Ti3ReAu2 (P4/mmm) | r²SCAN | unit-cell volume (6 atoms): 98.42 Å³
Pb2SSe (P-4m2) | AM05 | cell volume: 150.7 Å³ | number of formula units Z: 1
Sr2Ca4N3Cl3 (P-3m1) | r²SCAN | cell volume: 242.9 Å³ | number of formula units Z: 1 | volume per atom: 20.24 Å³
Be3ZnSeTe3 (Pm) | MACE-MPA-0 (machine-learned potential) | conventional cell volume: 185.1 Å³ | number of atoms in the cell: 8
V (Im-3m) | GGA-PBE | cell volume V: 26.91 Å³ | number of atoms in the cell: 2
VMo2 (I4/mmm) | GGA-PBEsol | unit cell volume: 86.97 Å³ | number of formula units Z: 2
Ti2TaCu6 (P6/mmm) | EAM (force field) | unit-cell volume: 125.2 Å³ | number of atoms in the cell: 9
Sc2HgIn (Fm-3m) | HISS | cell volume: 350.7 Å³ | number of atoms in the cell: 16
Fr5Br4I (Immm) | r2SCAN+D3(BJ) | unit cell volume: 1058 Å³ | number of formula units Z: 2
SrMg4Ge2 (P4_2/mnm) | r²SCAN | unit cell volume (14 atoms): 321.6 Å³
Ti2CGa MAX phase (P63/mmc) | GGA-PBE | cell volume V (Z = 2): 110.5 Å³ | volume per atom: 13.81 Å³
Ag45Bi30As2 (P-1) | r2SCAN+rVV10 | volume of the unit cell (77 atoms): 1849 Å³ | volume per atom: 24.01 Å³
ReNi2 (Cmcm) | SevenNet-0 (machine-learned potential) | conventional cell volume: 145.8 Å³ | number of formula units Z: 4
CdZnS2 (R3m) | PET-OMat-S (machine-learned potential) | cell volume (hexagonal axes): 277.1 Å³ | number of formula units Z: 3 | volume per atom: 23.10 Å³
IrPtAl2 (Fm-3m) | LDA | cell volume: 219.3 Å³ | number of formula units Z: 4 | volume per atom: 13.70 Å³
LuYTi4Ge2 (Amm2) | r²SCAN | unit cell volume: 315.7 Å³ | number of atoms in the cell: 16 | volume per atom: 19.73 Å³